1. rhombohedral Cr₃MnSi₄ (space group #146): DFT-r2SCAN bulk elastic modulus 156 GPa
2. Sc2Bi (space group P4/nmm): DFT-r2SCAN bulk elastic modulus 68 GPa
3. Y2BiInS6 (space group Ibca): DFT-r2SCAN bulk elastic modulus 65 GPa
4. triclinic NS₂ (space group #2), at a pressure of 4.5 GPa: rVV10 bulk elastic modulus 55 GPa
5. orthorhombic Mg₃Zn₄Ga₄ (space group #71): DFT-r2SCAN bulk elastic modulus 62 GPa
6. triclinic ScAl₂B₂₈ (space group #1): DFT-r2SCAN bulk elastic modulus 194 GPa
7. hexagonal GdNiP (space group #194): DFT-r2SCAN bulk elastic modulus 128 GPa
8. tetragonal LaRu₂In₂B (space group #123): DFT-r2SCAN bulk elastic modulus 131 GPa
9. tetragonal Cs₃CdCl₅ (space group #140): r2SCAN+rVV10 bulk elastic modulus 16 GPa
10. WMnAl (space group I4mm): DFT-r2SCAN bulk elastic modulus 178 GPa
11. MoF3 (space group R-3c): r2SCAN+U bulk elastic modulus 26 GPa
12. orthorhombic Y₅Sb₄Te (space group #71): r2SCAN+rVV10 bulk elastic modulus 66 GPa
13. orthorhombic barium digermanate (BaGe₂O₅) (space group #64): DFT-r2SCAN bulk elastic modulus 113 GPa
14. Ba13Mg2 (space group P-1): DFT-r2SCAN bulk elastic modulus 9 GPa
15. Sc4SbS2 (space group C2/m): DFT-r2SCAN bulk elastic modulus 68 GPa
16. triclinic BaLa₃Y₂ScHfO₁₂ (space group #1): DFT-r2SCAN bulk elastic modulus 153 GPa